With r²SCAN, we obtain for SrRh4As12 (Im-3, cubic) a mean Bader basin volume V_Bader of Sr of 17.7 Å³, a mean Bader basin volume V_Bader of Rh of 17.0 Å³ and a mean Bader basin volume V_Bader of As of 19.4 Å³.